r2SCAN run on BaMg2Al2 [I4/mmm] finished: resistivity–mean free path product along the worst axis = 19.4 ×10⁻¹⁶ Ω m²
HSE06 run on YAg2Ga2 [I4/mmm], at 7.5 GPa finished: D(E) averaged from about 0.2 eV below to about 0.2 eV above EF = 0.374 states/eV per atom
r²SCAN with HSE06 band edges run on russellite BWO, O vacancy, Wyckoff site 4a, x = 0.24, y = 0.5, z = 0.78 (remark: further charges may be stable) finished: zero-phonon energy for hole capture at a centre of charge 0 = 2.55 eV, relaxation energy E_rel (hole capture, initial charge 0) = 0.89 eV, mean phonon energy Eph for capture of a hole by the 0 charge state = 40 meV, lower limit on the Huang–Rhys factor for hole capture by a center of charge 0 = 22.3, classical barrier ΔEb for non-radiative hole capture in the 0 charge state = 0.77 eV, emission maximum assuming radiative hole capture by a center of charge 0 = 1.66 eV
r2SCAN run on MgMoNi14 [P4/mmm] finished: Mo 4d projected DOS at the Fermi level (states/eV per Mo atom) = 0.81, Ni 3d projected DOS at the Fermi level (states/eV per Ni atom) = 0.96